Calculated properties

compound & symmetry & method & result \\
\hline
Sr2Pd6AuSb & C2/m & DFT-r2SCAN & intraband plasma frequency 3.20 eV; RMS Fermi velocity 4.91 ×10⁵ m/s; interconnect figure of merit ρλ 24.5 ×10⁻¹⁶ Ω m²; smallest intraband plasma frequency 2.74 eV; largest principal value of ω_p 3.63 eV; ρλ along the most favorable axis 20.3 ×10⁻¹⁶ Ω m² \\
AlB2-type lutetium diboride & - & DFT-r2SCAN & intraband plasma frequency 5.84 eV; RMS Fermi velocity 7.45 ×10⁵ m/s; interconnect figure of merit ρλ 10.9 ×10⁻¹⁶ Ω m²; smallest intraband plasma frequency 5.67 eV; largest principal value of ω_p 5.93 eV; ρλ along the most favorable axis 10.3 ×10⁻¹⁶ Ω m² \\
Cu2PdSn & Pmmn & DFT-r2SCAN & intraband plasma frequency 6.95 eV; RMS Fermi velocity 8.86 ×10⁵ m/s; interconnect figure of merit ρλ 9.52 ×10⁻¹⁶ Ω m²; smallest intraband plasma frequency 6.23 eV; largest principal value of ω_p 7.96 eV; ρλ along the most favorable axis 7.64 ×10⁻¹⁶ Ω m² \\
Ni3Cu4Au2 & C2/m & DFT-r2SCAN & intraband plasma frequency 4.86 eV; RMS Fermi velocity 4.68 ×10⁵ m/s; interconnect figure of merit ρλ 11.7 ×10⁻¹⁶ Ω m²; smallest intraband plasma frequency 4.44 eV; largest principal value of ω_p 5.21 eV; ρλ along the most favorable axis 10.6 ×10⁻¹⁶ Ω m² \\
La2MgZn4Si3 & P-4m2 & DFT-r2SCAN & intraband plasma frequency 2.64 eV; RMS Fermi velocity 5.07 ×10⁵ m/s; interconnect figure of merit ρλ 38.4 ×10⁻¹⁶ Ω m²; smallest intraband plasma frequency 2.26 eV; largest principal value of ω_p 2.81 eV; ρλ along the most favorable axis 35.2 ×10⁻¹⁶ Ω m² \\
Bi6ZrO12 & R-3 & DFT-r2SCAN & intraband plasma frequency 1.05 eV; RMS Fermi velocity 1.41 ×10⁵ m/s; interconnect figure of merit ρλ 67.2 ×10⁻¹⁶ Ω m²; smallest intraband plasma frequency 0.56 eV; largest principal value of ω_p 1.23 eV; ρλ along the most favorable axis 50.5 ×10⁻¹⁶ Ω m² \\
Mg2AuZn & Cmcm & DFT-r2SCAN & intraband plasma frequency 6.11 eV; RMS Fermi velocity 10.7 ×10⁵ m/s; interconnect figure of merit ρλ 14.9 ×10⁻¹⁶ Ω m²; smallest intraband plasma frequency 4.69 eV; largest principal value of ω_p 7.25 eV; ρλ along the most favorable axis 11.6 ×10⁻¹⁶ Ω m² \\
Fe2Rh & P4/mmm & DFT-r2SCAN & intraband plasma frequency 4.87 eV; RMS Fermi velocity 6.38 ×10⁵ m/s; interconnect figure of merit ρλ 17.8 ×10⁻¹⁶ Ω m²; smallest intraband plasma frequency 4.82 eV; largest principal value of ω_p 4.90 eV; ρλ along the most favorable axis 17.0 ×10⁻¹⁶ Ω m² \\
CaCoSi3 & I4mm & DFT-r2SCAN & intraband plasma frequency 3.99 eV; RMS Fermi velocity 4.96 ×10⁵ m/s; interconnect figure of merit ρλ 16.1 ×10⁻¹⁶ Ω m²; smallest intraband plasma frequency 3.71 eV; largest principal value of ω_p 4.50 eV; ρλ along the most favorable axis 12.9 ×10⁻¹⁶ Ω m² \\
Ag6Zn3Ga2 & P-1 & DFT-r2SCAN & intraband plasma frequency 6.26 eV; RMS Fermi velocity 10.0 ×10⁵ m/s; interconnect figure of merit ρλ 13.5 ×10⁻¹⁶ Ω m²; smallest intraband plasma frequency 5.21 eV; largest principal value of ω_p 6.74 eV; ρλ along the most favorable axis 11.5 ×10⁻¹⁶ Ω m² \\
CrV4Se8 & F-43m & DFT-r2SCAN & intraband plasma frequency 1.09 eV; RMS Fermi velocity 1.15 ×10⁵ m/s; interconnect figure of merit ρλ 52.2 ×10⁻¹⁶ Ω m²; current spin polarisation P 100 % \\
V5Mo2Ir & I4/mmm & DFT-r2SCAN & intraband plasma frequency 5.07 eV; RMS Fermi velocity 5.37 ×10⁵ m/s; interconnect figure of merit ρλ 11.1 ×10⁻¹⁶ Ω m²; smallest intraband plasma frequency 4.96 eV; largest principal value of ω_p 5.12 eV; ρλ along the most favorable axis 10.9 ×10⁻¹⁶ Ω m² \\
LuPt2Si & Pnma & DFT-r2SCAN & intraband plasma frequency 3.14 eV; RMS Fermi velocity 4.30 ×10⁵ m/s; interconnect figure of merit ρλ 22.5 ×10⁻¹⁶ Ω m²; smallest intraband plasma frequency 2.49 eV; largest principal value of ω_p 3.45 eV; ρλ along the most favorable axis 18.6 ×10⁻¹⁶ Ω m² \\
Th2Zn17-type samarium iron nitride & - & DFT-r2SCAN & intraband plasma frequency 1.93 eV; RMS Fermi velocity 2.13 ×10⁵ m/s; interconnect figure of merit ρλ 32.3 ×10⁻¹⁶ Ω m²; smallest intraband plasma frequency 1.80 eV; largest principal value of ω_p 2.16 eV; ρλ along the most favorable axis 27.9 ×10⁻¹⁶ Ω m² \\
Ni2Pt8Zn & C2/m & DFT-r2SCAN & intraband plasma frequency 3.41 eV; RMS Fermi velocity 2.74 ×10⁵ m/s; interconnect figure of merit ρλ 14.0 ×10⁻¹⁶ Ω m²; smallest intraband plasma frequency 3.06 eV; largest principal value of ω_p 3.60 eV; ρλ along the most favorable axis 11.2 ×10⁻¹⁶ Ω m² \\
SrIrPd2Al4 & R-3m & DFT-r2SCAN & intraband plasma frequency 4.48 eV; RMS Fermi velocity 5.47 ×10⁵ m/s; interconnect figure of merit ρλ 15.8 ×10⁻¹⁶ Ω m²; smallest intraband plasma frequency 2.78 eV; largest principal value of ω_p 5.12 eV; ρλ along the most favorable axis 13.0 ×10⁻¹⁶ Ω m² \\
Mn2PdTe6 & P-31m & r2SCAN+rVV10 & intraband plasma frequency 3.71 eV; RMS Fermi velocity 5.77 ×10⁵ m/s; interconnect figure of merit ρλ 22.1 ×10⁻¹⁶ Ω m²; smallest intraband plasma frequency 3.63 eV; largest principal value of ω_p 3.85 eV; ρλ along the most favorable axis 20.9 ×10⁻¹⁶ Ω m² \\
TiVCr & Cmcm & DFT-r2SCAN & intraband plasma frequency 3.54 eV; RMS Fermi velocity 2.51 ×10⁵ m/s; interconnect figure of merit ρλ 10.7 ×10⁻¹⁶ Ω m²; smallest intraband plasma frequency 2.40 eV; largest principal value of ω_p 4.39 eV; ρλ along the most favorable axis 6.64 ×10⁻¹⁶ Ω m² \\
Y3Pd2CuAl3 & P-62m & DFT-r2SCAN & intraband plasma frequency 3.94 eV; RMS Fermi velocity 4.92 ×10⁵ m/s; interconnect figure of merit ρλ 16.7 ×10⁻¹⁶ Ω m²; smallest intraband plasma frequency 3.51 eV; largest principal value of ω_p 4.70 eV; ρλ along the most favorable axis 11.4 ×10⁻¹⁶ Ω m² \\
TiTa2Rh5 & Pbam & DFT-r2SCAN & intraband plasma frequency 2.42 eV; RMS Fermi velocity 2.11 ×10⁵ m/s; interconnect figure of merit ρλ 19.4 ×10⁻¹⁶ Ω m²; smallest intraband plasma frequency 2.13 eV; largest principal value of ω_p 2.67 eV; ρλ along the most favorable axis 16.2 ×10⁻¹⁶ Ω m² \\
LiZr3In4 & P4/mmm & DFT-r2SCAN & intraband plasma frequency 4.49 eV; RMS Fermi velocity 5.75 ×10⁵ m/s; interconnect figure of merit ρλ 14.7 ×10⁻¹⁶ Ω m²; smallest intraband plasma frequency 3.05 eV; largest principal value of ω_p 5.06 eV; ρλ along the most favorable axis 11.7 ×10⁻¹⁶ Ω m² \\
Nb2OsB2 & P4/mnc & DFT-r2SCAN & intraband plasma frequency 2.88 eV; RMS Fermi velocity 2.87 ×10⁵ m/s; interconnect figure of merit ρλ 18.5 ×10⁻¹⁶ Ω m²; smallest intraband plasma frequency 2.80 eV; largest principal value of ω_p 3.02 eV; ρλ along the most favorable axis 16.4 ×10⁻¹⁶ Ω m² \\
ScMg5Pd2 & Immm & DFT-r2SCAN & intraband plasma frequency 4.99 eV; RMS Fermi velocity 6.07 ×10⁵ m/s; interconnect figure of merit ρλ 12.8 ×10⁻¹⁶ Ω m²; smallest intraband plasma frequency 4.96 eV; largest principal value of ω_p 5.03 eV; ρλ along the most favorable axis 12.8 ×10⁻¹⁶ Ω m² \\
CrRh3Pt12 & P4/mmm & DFT-r2SCAN & intraband plasma frequency 5.47 eV; RMS Fermi velocity 3.57 ×10⁵ m/s; interconnect figure of merit ρλ 6.76 ×10⁻¹⁶ Ω m²; smallest intraband plasma frequency 4.64 eV; largest principal value of ω_p 5.84 eV; ρλ along the most favorable axis 6.03 ×10⁻¹⁶ Ω m² \\
LiCuPtO4 & Imma & r2SCAN+U & intraband plasma frequency 1.78 eV; RMS Fermi velocity 1.79 ×10⁵ m/s; interconnect figure of merit ρλ 30.3 ×10⁻¹⁶ Ω m²; smallest intraband plasma frequency 1.11 eV; largest principal value of ω_p 2.41 eV; ρλ along the most favorable axis 16.7 ×10⁻¹⁶ Ω m² \\
ScAuAl & P-62c & DFT-r2SCAN & intraband plasma frequency 2.95 eV; RMS Fermi velocity 3.92 ×10⁵ m/s; interconnect figure of merit ρλ 25.4 ×10⁻¹⁶ Ω m²; smallest intraband plasma frequency 2.01 eV; largest principal value of ω_p 4.24 eV; ρλ along the most favorable axis 13.8 ×10⁻¹⁶ Ω m² \\
ZrMnSn & P6_3/mmc & DFT-r2SCAN & intraband plasma frequency 3.62 eV; RMS Fermi velocity 3.72 ×10⁵ m/s; interconnect figure of merit ρλ 15.4 ×10⁻¹⁶ Ω m²; smallest intraband plasma frequency 2.87 eV; largest principal value of ω_p 4.77 eV; ρλ along the most favorable axis 9.26 ×10⁻¹⁶ Ω m² \\
LuCoGa5 & P4/mmm & DFT-r2SCAN & intraband plasma frequency 4.88 eV; RMS Fermi velocity 7.66 ×10⁵ m/s; interconnect figure of merit ρλ 16.4 ×10⁻¹⁶ Ω m²; smallest intraband plasma frequency 3.75 eV; largest principal value of ω_p 5.35 eV; ρλ along the most favorable axis 13.7 ×10⁻¹⁶ Ω m² \\
Y2Ga4Al3 & Cmce & DFT-r2SCAN & intraband plasma frequency 4.13 eV; RMS Fermi velocity 6.31 ×10⁵ m/s; interconnect figure of merit ρλ 19.5 ×10⁻¹⁶ Ω m²; smallest intraband plasma frequency 3.21 eV; largest principal value of ω_p 4.74 eV; ρλ along the most favorable axis 15.4 ×10⁻¹⁶ Ω m² \\
PdPt6Sb & P4/mmm & DFT-r2SCAN & intraband plasma frequency 4.25 eV; RMS Fermi velocity 3.08 ×10⁵ m/s; interconnect figure of merit ρλ 9.23 ×10⁻¹⁶ Ω m²; smallest intraband plasma frequency 4.11 eV; largest principal value of ω_p 4.31 eV; ρλ along the most favorable axis 9.13 ×10⁻¹⁶ Ω m² \\
LaAl4 & I4/mmm & DFT-r2SCAN & intraband plasma frequency 5.05 eV; RMS Fermi velocity 6.39 ×10⁵ m/s; interconnect figure of merit ρλ 13.5 ×10⁻¹⁶ Ω m²; smallest intraband plasma frequency 4.87 eV; largest principal value of ω_p 5.39 eV; ρλ along the most favorable axis 11.0 ×10⁻¹⁶ Ω m² \\
Sc3Ni2Ir & P-3m1 & DFT-r2SCAN & intraband plasma frequency 4.48 eV; RMS Fermi velocity 4.68 ×10⁵ m/s; interconnect figure of merit ρλ 12.2 ×10⁻¹⁶ Ω m²; smallest intraband plasma frequency 4.41 eV; largest principal value of ω_p 4.51 eV; ρλ along the most favorable axis 12.0 ×10⁻¹⁶ Ω m² \\